{"compound": "L12 Pt3Sn", "space_group": "Pm-3m", "method": "HSE06", "unit cell volume [Å³]": 64.80, "number of formula units Z": 1}
{"compound": "monoclinic francium silver tantalum selenide (Fr2AgTaSe4)", "space_group": "C2", "method": "r²SCAN+rVV10", "conventional cell volume [Å³]": 569.9, "number of formula units Z": 2, "volume per atom [Å³]": 35.62}
{"compound": "Li2ZnBr4", "space_group": "P-42m", "method": "PBEsol+U+D3(BJ)-ATM", "cell volume V [Å³]": 174.8, "number of formula units Z": 1}
{"compound": "tetragonal silver indium telluride (AgInTe2)", "space_group": "I-42d", "method": "revPBE", "unit-cell volume [Å³]": 579.7, "number of formula units Z": 4}